Computed values

According to PET-OMat-S (machine-learned potential), Co4 Cu1 Ni3 P4 (I4̄2m) has a conventional cell volume (24 atoms) of 264.9 Å³ and a volume per atom of 11.04 Å³.
According to DFT-r2SCAN, Ca2 Ir3 Mn1 Si4 (P4̄m2) has a unit cell volume of 167.9 Å³, a number of atoms in the cell of 10 and a volume per atom of 16.79 Å³.
At the DFT-HSE06 level, Ca2CO4 (Pnma) shows a unit cell volume (Z = 4) of 293.7 Å³.
At the PET-OMat-S+D3(BJ) (machine-learned potential) level, YAgSe2 (P212121) shows a unit cell volume (16 atoms) of 381.0 Å³.